According to DFT (LDA), tetragonal Cs2Li4Br5Cl (I-42m) (pressurized to 1.5 GPa) has a softest optical mode frequency at q = 0 (negative if unstable) of 54.13 cm^-1.
At the rev-vdW-DF2 level, hexagonal Ba2PdAuP2 (P-6m2) (pressurized to 4 GPa) shows a softest optical mode frequency at q = 0 (negative if unstable) of 70.73 cm^-1.
According to hybrid DFT (HSE06), monoclinic NiTi (P2_1/m) ([100], [010] shear strain component = +2.4%) has a softest optical mode frequency at q = 0 (negative if unstable) of 162.3 cm^-1.
According to DFT (r2SCAN), Al2In3Ga3N8 (P3m1) has a softest optical mode frequency at q = 0 (negative if unstable) of 47.12 cm^-1, an average lattice thermal conductivity at 300 K of 54.15 W m-1 K-1, a phonon thermal conductivity perpendicular to the c-axis at 300 K of 70.30 W m-1 K-1, a phonon thermal conductivity along the c-axis at 300 K of 21.85 W m-1 K-1 and an average lattice thermal conductivity of the isotopically pure crystal at 300 K of 56.71 W m-1 K-1.
At the PET-OMat-S (machine-learned potential) level, tetragonal LaSb (P4/mmm) (keeping the PuSb lattice) shows a softest optical mode frequency at q = 0 (negative if unstable) of 107.5 cm^-1.
According to DFT (PBEsol), hexagonal LiVO2 (P6_3/mmc) has a softest optical mode frequency at q = 0 (negative if unstable) of 99.74 cm^-1, an average lattice thermal conductivity at 300 K of 44.21 W m-1 K-1, a phonon thermal conductivity perpendicular to the c-axis at 300 K of 62.28 W m-1 K-1, a phonon thermal conductivity along the c-axis at 300 K of 8.069 W m-1 K-1 and an average lattice thermal conductivity of the isotopically pure crystal at 300 K of 46.20 W m-1 K-1.
At the rVV10 level, monoclinic BiSeBr (P2_1/m) shows a softest optical mode frequency at q = 0 (negative if unstable) of 27.08 cm^-1.
According to PET-MAD-S 1.6 (machine-learned potential), trigonal Ga3Al3Sb5As (P3m1) has a softest optical mode frequency at q = 0 (negative if unstable) of 30.90 cm^-1, an average lattice thermal conductivity at 300 K of 25.37 W m-1 K-1, a phonon thermal conductivity perpendicular to the c-axis at 300 K of 29.13 W m-1 K-1, a phonon thermal conductivity along the c-axis at 300 K of 17.85 W m-1 K-1 and an average lattice thermal conductivity of the isotopically pure crystal at 300 K of 25.77 W m-1 K-1.
At the hybrid DFT (HSE06) level, orthorhombic BaCaIrAgN (Imma) (+1% biaxial strain parallel to (001)) shows a softest optical mode frequency at q = 0 (negative if unstable) of 19.48 cm^-1.
According to DFT (PBEsol), PbS (P21/m) (at 6 GPa) has a softest optical mode frequency at q = 0 (negative if unstable) of 34.39 cm^-1.
At the SG4 level, tetragonal KN3 shows a softest optical mode frequency at q = 0 (negative if unstable) of 85.88 cm^-1, a one-third of the trace of the high-frequency dielectric tensor of 2.525, a directionally averaged long-wavelength refractive index of 1.589 and a double refraction (n_e − n_o) of -0.232. When KN3 (I4/mcm) is measured, the electronic permittivity is 2.3 and the size of the birefringence is 0.14 (at 589 nm, approximate value).
At the DFT (r2SCAN) level, B11 TiAg ([100], [001] shear strain component = +3.6%) shows a softest optical mode frequency at q = 0 (negative if unstable) of 87.61 cm^-1.